Simulation summary

| Formula | Symmetry | Functional | Remark | Average altermagnetic spin splitting (HSE06) [eV] |
|---|---|---|---|---|
| strontium copper oxide SrCu₆O₈ | Fm-3m | a test of r²SCAN's magnetic order (no splitting calculated) | - | 0.000 |
| Mn2MoO5 | I41/amd | HSE06 | - | 0.055 |
| strontium gadolinium oxide SrGd₂O₄ | Pnma | a test of r²SCAN's magnetic order (no splitting calculated) | not an altermagnet | 0.000 |